Computed values

Formula, Space group, Theory, Result
PbCs₂Cl₂At₂, I4/mmm, LDA, volume of the conventional unit cell 574.1 Å³; number of atoms in the cell 14
alpha-Mg₂C₃, -, vdW-DF3-opt1, volume of the conventional unit cell (Z = 2) 124.7 Å³
Mo₂HfSi₆, C222, optB86b-vdW, volume of the conventional unit cell 257.9 Å³; number of formula units Z 2
PtGe, F4̄3m, PET-MAD-S 1.6 (machine-learned potential), volume of the conventional unit cell 172.6 Å³; number of atoms in the cell 8
SrSbSe₂F, P4/nmm, rev-vdW-DF2, volume of the conventional unit cell (Z = 2) 242.1 Å³; volume per atom 24.21 Å³
wolframite-type TaInO₄, -, PET-MAD-S 1.6 (machine-learned potential), volume of the conventional unit cell 144.3 Å³; number of formula units Z 2; volume per atom 12.03 Å³
CeLaO₃, P3m1, PBEsol, volume of the conventional unit cell 77.14 Å³; number of formula units Z 1
CoCdSeTe, Cm, PBEsol, volume of the conventional unit cell (8 atoms) 204.2 Å³